Calculated properties

compound  symmetry  case  theory  remark  result
chopinite magnesium orthophosphate  P2₁/c  -  r²SCAN  -  P–O nearest-neighbor distance 1.53 Å; Mg–O nearest-neighbor distance 1.94 Å
melt-quenched amorphous In₃₁.₃Si₃.₈W₂.₆O₆₂.₃  -  -  r2SCAN+rVV10  a learned potential made the glass  ε∞ 4.17; total static dielectric constant 17.5
MgPtAu₂O₄ (magnesium platinum gold oxide)  P2/m  (111̄)-oriented surface, outermost layer 2 O, subsurface MgPtAu₂  r²SCAN  -  surface energy σ 1.03 J m⁻²
Ti-Cr-Al compound TiCr₄Al  F4̄3m  -  r²SCAN  -  absorption cross section per unit volume of a small sphere in water from 400 to 700 nm 11 μm²/μm³; absorption cross section per unit volume of a small sphere in water from 700 to 1350 nm 2.7 μm²/μm³
Y2PtIn  P4/mmm  (110) surface, 5.0 Å film  HSE  -  D(E) averaged from about 0.2 eV below to about 0.2 eV above EF 0.669 states/eV per atom
CoGe2  C2/m  -  SG4  -  V/N 14.0 Å³ per atom
melt-quenched amorphous Zr₁₂.₃Ti₉.₂Hf₇.₅Y₅.₁O₆₅.₈  -  -  r2SCAN+rVV10  a learned potential made the glass  κ_min (Cahill-Pohl, 300 K) 1.0 W m-1 K-1; high-temperature limit of the Cahill-Pohl minimum thermal conductivity 1.2 W m-1 K-1; longitudinal acoustic (LA) sound velocity vLA 5.56 km/s; transverse sound velocity vt 2.89 km/s
Li-In compound Li₅In₄  P3̄m1  -  r²SCAN  -  real part of the dielectric function at 633 nm 12; imaginary part of the relative permittivity at 633 nm 26